First-principles data

compound & symmetry & system & functional & remark & result \\
\hline
YSc2InN & P4/mmm & -1.5% biaxial strain in the (100) plane & OFR2 & - & near-Fermi-level density of states (DOS, window half-width ≈ 0.2 eV) 0.456 states/eV per atom; elastic strain energy 6.713 meV per atom; mean in-plane stress σ∥ (positive = tensile) -3.707 GPa \\
MgMnPd2 & P4/mmm & - & r2SCAN & - & Mn 3d contribution to N(EF) in states per eV per Mn atom 0.22; Pd 4d contribution to N(EF) in states per eV per Pd atom 0.085 \\
Mg8IrGe2 & C2/m & - & r2SCAN & - & R(450 nm) 63 %; R(550 nm) 58 %; R(633 nm) 58 %; R(650 nm) 58 % \\
ordered Ba0.5Ca0.5Al2O4 & Pm & ε_biax = -0.75% in the (100) plane & PET-OMat-S (machine-learned potential) & - & average volume per atom 12 Å^3/atom \\
Sr3RhRu2O9 & P-3m1 & - & r2SCAN & - & ⟨μ_spin(Rh)⟩ including induced moments 0.49 Bohr magnetons; ⟨μ_spin(Ru)⟩ including induced moments 2.67 Bohr magnetons \\
4H-SiC & P63mc & N(i)-N(i) & r2SCAN & the host may rearrange around N_i–N_i(+2) & metastable (+2/+1) double donor level above the valence band 1.55 eV \\
KHS2O7 & P21/c & - & r2SCAN & without LO-TO splitting & highest phonon wavenumber at q = 0 (without LO–TO splitting) 2729 cm⁻¹ \\
BaAgIn6 & P4/mmm & Pd(Ag) center, on 1 of 4 sublattice sites & r2SCAN+D3(BJ)-ATM & - & near-Fermi-level density of states (DOS, window half-width ≈ 0.4 eV) 0.321 states/eV per atom \\
zircon-type HfSiO4 & - & Ag(i) migration, q=0, unpaired electrons: 1 & HSE06 & this method missed its lab check & energy barrier to migration along [0 0 1] 0.08 eV \\
tetragonal Pb2ZrTiO6(110) [perovskite (100)]/rhombohedral NaLuS2(10-14) & - & - & r2SCAN+rVV10 & - & d_min (film–substrate) 2.20 Å \\
Ni6B5 & C2/c & - & r2SCAN & - & incompressibility 269 GPa \\
Mg2ZnO3 & Immm & - & r2SCAN+U, scaled to measurement & - & r²SCAN+U emission energy Eem of Mn²⁺ 1.69 eV \\
ordered AlP0.25As0.5Sb0.25 & R3m & external pressure of 3 GPa & PET-OMAD-S (machine-learned potential) & - & average volume per atom 23 Å^3/atom \\
Ba2Sn2Bi & Cmmm & - & r2SCAN, harmonic & - & min ω_opt(Γ) (r2SCAN, < 0 if imaginary) 35 cm⁻¹; highest optical phonon frequency at the Gamma point calculated with r2SCAN without LO/TO splitting 165 cm⁻¹; lowest wavenumber of the cell-doubling phonons calculated with r2SCAN (negative if imaginary) 15 cm⁻¹; softest unstable phonon frequency calculated with the r2SCAN functional (negative, or 0 if there is none) 0 cm⁻¹; max. phonon freq. (r2SCAN) 165 cm⁻¹; centre of gravity of the r²SCAN vibrational density of states 76 cm⁻¹ \\
Ba12Cl5F19 & P-62m & - & HSE06 & - & computed minimum direct band gap 7.45 eV; computed fundamental gap including spin–orbit effects 7.40 eV \\
ZrPdZn4 & P6/mmm & - & r2SCAN & metallic, and in good metals electrons carry most of the heat & bulk/shear modulus ratio 2.25; compressional wave velocity 4.92 km/s; sound velocity vT (shear mode) 2.60 km/s; vm 2.91 km/s; characteristic Debye temperature Θ 348 K; lower limit of lattice thermal conductivity 0.91 W/mK \\
Ca2Ag3Ga4Al & P-4m2 & - & r2SCAN & - & average Bader volume of Ca 14.7 Å³; average Bader volume of Ag 24.3 Å³; average Bader volume of Ga 21.6 Å³; average Bader volume of Al 13.6 Å³ \\
KNiBr3 & Pnma & - & r2SCAN+U+rVV10 & - & magnetic moment per atom 0.0 μB/atom \\
SrPdPuO6 & P-31c & - & r2SCAN & - & distance to the convex hull 69 meV per atom; crystal binding energy relative to isolated atoms 5.00 eV per atom; theoretical density 6.62 g/cm^3; E_form (SOC) -2.154 eV per atom \\
Mg2Pd2Al & C2/c & - & r2SCAN & - & main component Vzz of the EFG tensor at Mg 1.23 ×10²¹ V/m²; asymmetry parameter η of the Mg EFG tensor 0.69; Mg NQCC (absolute value) 5.91 MHz; highest NQR transition frequency for Mg 1.64 MHz; main component Vzz of the EFG tensor at Pd -12.8 ×10²¹ V/m²; asymmetry parameter η of the Pd EFG tensor 0.22 \\
hexagonal BN(0001)/rhombohedral B(10-11) & - & - & r2SCAN+rVV10 & - & separation work 0.547 J/m2; d_min (film–substrate) 1.72 Å; interface dipole Δ -1.13 eV \\
C4H8Br2O2Zn & P21/c & - & r2SCAN+rVV10 & - & bulk/shear modulus ratio 2.03; compressional wave velocity 2.98 km/s; sound velocity vT (shear mode) 1.62 km/s; vm 1.81 km/s; characteristic Debye temperature Θ 236 K; lower limit of lattice thermal conductivity 0.67 W/mK \\
SrCu4Sn12 & Im-3 & - & r2SCAN & - & volume-normalised absorption cross-section of a small spherical particle in water over 400–700 nm 11 μm²/μm³; volume-normalised absorption cross-section of a small spherical particle in water over 700–1350 nm 2.3 μm²/μm³ \\
Ac6PdI10 & P-1 & - & r2SCAN+rVV10 & - & E_f -1.5 eV per atom \\
P63/mmc Ti2GaN(0001) on R-3 ZnTiO3(0001) & - & - & r2SCAN+rVV10 & - & d_min (film–substrate) 2.09 Å; interface dipole Δ 1.53 eV \\
ZrTaRh2 & P4/mmm & - & HSE06 & - & lowest ω_opt(Γ) (< 0 if imaginary) 94.61 cm⁻¹ \\
La2Cu2O2SeS & P4mm & - & r2SCAN & - & r²SCAN bandgap excluding SOC 1.88 eV \\
SrLaBr5 & P21/m & - & r2SCAN+rVV10 & - & valence-band hole effective mass at an angle of 10° to the reciprocal axis a* 1.4 m_e; mh* along b 11 m_e; effective mass of holes at 10° to the c-axis 12 m_e \\
LiSrRu2O8 & C2/m & - & r2SCAN & - & maximum ρλ over the transport axes 197 ×10⁻¹⁶ Ω m²; degree of transport spin polarisation 100 % \\
SiAs4Se8 & F-43m & - & HSE06 & - & computed minimum direct band gap 1.75 eV; computed fundamental gap including spin–orbit effects 0.99 eV \\
Cu3MnO6 & Cmmm & - & r2SCAN+U & - & unscreened Drude ħω_p 1.56 eV; smallest principal Drude plasma energy ħω_p 0.68 eV; energy of the lowest-lying plasmon 6.32 eV; solar absorptance at zero transmittance 61 %; luminous transmittance T_lum for a 10 nm thin film 36 %; energy width ΔE of the hyperbolic window 0.07 eV \\
MgZnHfO4 & Imma & - & r2SCAN & - & elastic stiffness constant C11 232 GPa; elastic stiffness constant C12 81.7 GPa; elastic stiffness constant C13 117 GPa; elastic stiffness constant C22 345 GPa; elastic stiffness constant C23 117 GPa; elastic stiffness constant C33 215 GPa \\